Calculated properties

Compound, Space group, Theory, Result
tetragonal Ni2RhPt, No. 139, r2SCAN, Fermi-level DOS projected onto Ni 3d orbitals (per eV per Ni atom) 1.43; Fermi-level DOS projected onto Rh 4d orbitals (per eV per Rh atom) 0.86; Fermi-level DOS projected onto Pt 5d orbitals (per eV per Pt atom) 0.63
trigonal Mg6Ir2Au, No. 164, r2SCAN, Fermi-level DOS projected onto Ir 5d orbitals (per eV per Ir atom) 0.63; Fermi-level DOS projected onto Au 5d orbitals (per eV per Au atom) 0.071